Computed values

r2SCAN gives Nb2Fe5GeB2 (P4/mbm) an energy above the convex hull of 155 meV atom⁻¹, an atomisation energy per atom of 5.47 eV/atom, a density of states at the Fermi energy of 0.42 per eV per atom, a γ_band of 9.8 mJ/(mol K²) and a calculated density of 8.40 g/cc. r2SCAN gives beta1-AlCu3 a lowest optical phonon frequency at Γ (imaginary shown as negative) of 163.1 cm⁻¹, an orientation-averaged linear thermal expansion coefficient α_L(300 K) of 15.31 ppm/°C, a Grüneisen coefficient at a temperature of 300 K of 2.161, a C_p at 300 K of 95.88 J/(mol K) and an entropy at 298.15 K of 128.52 J/(mol K). In the lab, AlCu3 (phase not stated) shows a heat capacity of 97.24 J/(mol K) (290 to 373 K, mean over 17-100 C). r2SCAN predicts that hexagonal rubidium trifluorozincate (RbZnF3) (P6_3/mmc, No. 194) has a C_V at 50 K of 30.0 J/(mol K), a C_V at 100 K of 68.0 J/(mol K), a C_V at 200 K of 101.5 J/(mol K), a C_V at 298 K of 113.0 J/(mol K), a C_V at 600 K of 121.5 J/(mol K) and a C_V at 1000 K of 123.5 J/(mol K). r2SCAN gives antifluorite dimagnesium stannide (Mg2Sn) a heat capacity C_p at 300 K of 72.0 J/(mol K) and a mass-specific heat capacity at 300 K of 0.431 J g⁻¹ K⁻¹. Experimentally, it has a heat capacity of 72.5 J/(mol K) (300 K). r2SCAN predicts that CaPbTe2 (R-3m) has an entropy at 298.15 K of 191.08 J/(mol K). r2SCAN predicts that MnPt15Zn4 (P4/mmm, No. 123) has an energy above the convex hull of 0.0 meV atom⁻¹, an atomisation energy per atom of 5.11 eV/atom, a density of states at the Fermi energy of 0.80 per eV per atom, a γ_band of 37.6 mJ/(mol K²), a calculated density of 18.19 g/cc and a heat of formation with spin-orbit effects included of -0.372 eV/atom. r2SCAN gives Ge2RhSr2 (C2/m, No. 12) an energy above the convex hull of 71 meV atom⁻¹, an atomisation energy per atom of 4.05 eV/atom, a density of states at the Fermi energy of 0.40 per eV per atom, a γ_band of 4.75 mJ/(mol K²) and a calculated density of 5.66 g/cc. PBEsol+DMFT gives Co2Ge2In (C2/m, No. 12) an electronic specific heat coefficient of 5.555 mJ/(mol K²). r2SCAN predicts that Hf2ZrNbN4 (P2/m) has an energy above the convex hull of 74 meV atom⁻¹, an atomisation energy per atom of 7.23 eV/atom, a density of states at the Fermi energy of 0.35 per eV per atom, a γ_band of 6.64 mJ/(mol K²), a calculated density of 10.75 g/cc and a heat of formation with spin-orbit effects included of -1.723 eV/atom. PBEsol+DMFT gives IrRu3Sc2 (R-3m, No. 166) an electronic specific heat coefficient of 14.550 mJ/(mol K²). r2SCAN+rVV10 predicts that ordered Ta0.5Nb0.5Te2 (P1, No. 1) has an energy above the convex hull of 8 meV atom⁻¹, an atomisation energy per atom of 4.67 eV/atom, a density of states at the Fermi energy of 0.36 per eV per atom, a γ_band of 2.58 mJ/(mol K²), a calculated density of 8.15 g/cc and a heat of formation with spin-orbit effects included of -0.480 eV/atom. r2SCAN predicts that As2GeS3Y6 (C2/m, No. 12) has an energy above the convex hull of 16 meV atom⁻¹, an atomisation energy per atom of 5.56 eV/atom, a density of states at the Fermi energy of 0.25 per eV per atom, a γ_band of 7.1 mJ/(mol K²) and a calculated density of 5.09 g/cc. r2SCAN gives Ca2Ni3RuSi4 (P-4m2, No. 115) an energy above the convex hull of 11 meV atom⁻¹, an atomisation energy per atom of 4.99 eV/atom, a density of states at the Fermi energy of 0.42 per eV per atom, a γ_band of 9.9 mJ/(mol K²) and a calculated density of 5.10 g/cc. r2SCAN gives Ca3CuGe2In3 (P-62m, No. 189) an energy above the convex hull of 20 meV atom⁻¹, an atomisation energy per atom of 3.35 eV/atom, a density of states at the Fermi energy of 0.20 per eV per atom, a γ_band of 4.23 mJ/(mol K²) and a calculated density of 5.43 g/cc. r2SCAN predicts that Sr2Ru2As2N (C2/m) has an energy above the convex hull of 0.0 meV atom⁻¹, an atomisation energy per atom of 4.62 eV/atom, a density of states at the Fermi energy of 0.45 per eV per atom, a γ_band of 7.42 mJ/(mol K²) and a calculated density of 6.49 g/cc. r2SCAN gives La6CoCu2 (P21/c) an energy above the convex hull of 61 meV atom⁻¹, an atomisation energy per atom of 4.05 eV/atom, a density of states at the Fermi energy of 0.95 per eV per atom, a γ_band of 20.07 mJ/(mol K²) and a calculated density of 6.30 g/cc.